Computed values

tetragonal TbFe₄Al₈ (space group I4/mmm, No. 139) by DFT (r2SCAN) => K0 119 GPa
monoclinic Na₃YNp₂Se₆ (space group C2/m, No. 12) by r2SCAN+rVV10 => formation energy from the elements -1.8 eV atom⁻¹
La3MgPd12 (space group P4/mmm) by DFT (r2SCAN) => unscreened Drude plasma energy 3.73 eV, smallest principal value of unscreened ħω_p 3.03 eV, position of the lowest plasmon resonance 9.87 eV, solar absorptance at zero transmittance 52 %, VLT (10 nm film) 23 %, spectral width of the hyperbolic regime 0.00 eV
triclinic C₈H₆O₄ (space group P-1, No. 2), under 1 GPa pressure by PBEsol0 => calculated min. direct gap 4.337 eV
orthorhombic Zn₃MnO₄ (space group Pmn2₁, No. 31) by r2SCAN+U (remark: without LO-TO splitting) => highest Γ-point phonon frequency 541 cm^-1
Sn(100) bonded to BaWO₄(101) by r2SCAN+rVV10 (remark: this method failed a lab check: a work of adhesion's change between two substrates) => work of separation (WoS) 0.41 J m⁻², interfacial work of adhesion (bounded above by 2γ of the metal) 0.41 J m⁻², wetting angle θ 108 deg
trigonal TiAgB (space group P-3m1, No. 164) by DFT (r2SCAN) => K0 139 GPa
orthorhombic RePt₃O₆ (space group Cmmm, No. 65) by DFT (r2SCAN) => volume per atom 11 Å3/atom